Ni$_3$Ag$_4$ (#139) by EAM (force field) → lowest optical phonon at the zone centre (negative if imaginary) 57.75 cm⁻¹
ScCoAl2 (Fm-3m) by r2SCAN meta-GGA → calculated band gap 0.00 eV